Task: estimate the DFT (r2SCAN) result for Y2NiRh4P3 (space group P-4m2).
Answer: Y 4d partial density of states at the Fermi level per eV per Y atom 0.41, Ni 3d partial density of states at the Fermi level per eV per Ni atom 1.38, Rh 4d partial density of states at the Fermi level per eV per Rh atom 0.53 and P 3p partial density of states at the Fermi level per eV per P atom 0.22

Task: estimate the r²SCAN+rVV10 result for C11H20N2O4 (space group P-1).
Answer: G 8.3 GPa, Young's modulus 20.9 GPa, Poisson ratio 0.26, ρ 1.50 g/cc, inverse volume compressibility 14.7 GPa and elastic anisotropy index Aᵁ 0.42

Q: What does DFT (r2SCAN) give for O 1s core electrons in hexagonal mercury monoxide (reference: IrO2, in space group 136)?
A: The E_B referred to the valence-band maximum (VBM) is 528.36 eV, the XPS chemical shift is -1.64 eV, the core-level shift excluding final-state screening is -2.15 eV and the final-state part of the XPS binding energy shift is 0.51 eV.

Q: What does DFT (r2SCAN) give for Ca2Mg3Ga2 (space group C2/m)?
A: The Ga quadrupolar coupling magnitude is 22.7 MHz and the maximum gallium nuclear quadrupole resonance (NQR) frequency is 11.5 MHz.

Q: What does r²SCAN shifted to the HSE06 gap+SOC give for Rb4YbI6 (space group No. 167)?
A: The RI (long-wavelength limit) is 1.72, the clamped-ion dielectric permittivity ε(∞) is 2.97, the refractive index n (λ = 589 nm) is 1.76, the static electronic birefringence is 0.005, the birefringence Δn at 589 nm is 0.008 and the direct-transition absorption onset at α = 1 × 10⁴ cm⁻¹ is 3.03 eV.

Q: What does hybrid DFT (HSE06) give for a N dopant on a Se site in Rb4Th2(P2Se6)3 (space group No. 2) (atomic position 2i: 0.11, 0.27, 0.83) (remark: further charges may be stable)?
A: The (+/-) charge transition level above the VBM is 0.51 eV and the (+/-) charge transition level below the CBM is 1.82 eV.

Task: estimate the r²SCAN+U result for Bi2MnRuO8 (space group No. 65).
Answer: mean on-site interatomic force constant (IFC) for Bi 303 N/m, mean on-site interatomic force constant (IFC) for Mn 208 N/m, mean on-site interatomic force constant (IFC) for Ru 406 N/m and mean on-site interatomic force constant (IFC) for O 153 N/m

Q: What does DFT (r2SCAN) give for Sc2MgIn3 (space group No. 65)?
A: The compression modulus is 66 GPa.

Task: estimate the DFT (r2SCAN) result for Ti6Ni2N (space group No. 12).
Answer: maximum ρλ over the transport axes 21.5 ×10⁻¹⁶ Ω m²

Task: estimate the r²SCAN+rVV10 result for KGa3Br8 (space group No. 12).
Answer: first-neighbor distance r(Ga–Br) 2.32 Å and first-neighbor distance r(K–Br) 3.32 Å

Task: estimate the r²SCAN shifted to the HSE06 gap result for LaMg2CrH8 (space group No. 164).
Answer: computed optical absorption onset relative to E_g 0.83 eV, direct-transition absorption onset at α = 10 × 10⁴ cm⁻¹ 2.03 eV, linear absorption coefficient (direct transitions, 589 nm) 14 per μm and ideal solar conversion efficiency of a 0.5 micron thick PV cell without phonon-assisted absorption 11.3 %

Q: What does DFT (r2SCAN) give for MnNi5Rh2 (space group Pbam)?
A: The ΔE_f is -0.06 eV atom⁻¹.

Q: What does r²SCAN+rVV10 give for GeSiTeSe glass (atomic ratio Ge:Si:Te:Se = 14:6:61:19) (remark: a learned potential made the glass)?
A: The mass density is 5.062 g/cc, the Young's modulus is 18.234 GPa, the average coordination number is 2.510, the mean bond length is 2.613 Å and the energy of formation from the elements is -0.021 eV atom⁻¹.

Q: What does DFT (r2SCAN) give for TiMoGe4 (space group No. 12)?
A: The DOS at the Fermi level is 0.33 per eV per atom.

Task: estimate the DFT (r2SCAN) result for Ti2Cu3Al (space group No. 65).
Answer: DOS within ~0.2 eV of E_F 0.564 states/eV per atom, spin polarisation near the Fermi level 20.32 % and largest on-site spin moment 0.715 μ_B

Q: What does r²SCAN+rVV10 give for C5H5NO5S (space group No. 19)?
A: The S quadrupolar coupling magnitude is 10.9 MHz and the maximum sulfur nuclear quadrupole resonance (NQR) frequency is 5.89 MHz.